First-principles data

With HSEsol, we obtain for NaSmS2 in R-3m, no. 166 a unit cell volume (hexagonal axes) of 277.7 Å³ and a number of atoms in the cell of 12.
With DFT-LDA, we obtain for Sn3Pb3Si2 in P3m1, no. 156 a cell volume (Z = 1) of 244.9 Å³ and a volume per atom of 30.62 Å³.
With MACE-MPA-0 (machine-learned potential), we obtain for MgCdB4 in Pmmm, no. 47 a unit cell volume (6 atoms) of 61.78 Å³ and a volume per atom of 10.30 Å³.
Calculations on AgFeO(SeO3) in P212121 with r²SCAN+U+rVV10 yield a conventional cell volume (Z = 4) of 360.9 Å³ and a volume per atom of 12.89 Å³.
With r²SCAN+rVV10, we obtain for ThSi in Cmcm a volume of the conventional unit cell (16 atoms) of 382.9 Å³.
With r²SCAN, we obtain for GaAl2N3 in Amm2, no. 38 a unit-cell volume of 244.4 Å³ and a number of formula units Z of 4.
With r²SCAN+U+rVV10, we obtain for AlMoF6 in R32, no. 155 a cell volume (hexagonal axes, Z = 6) of 567.4 Å³ and a volume per atom of 11.82 Å³.
With rigid-ion Morse (force field), we obtain for Ba3NiO4 in R-3c, no. 167 a unit-cell volume (hexagonal axes) of 909.3 Å³ and a number of formula units Z of 6.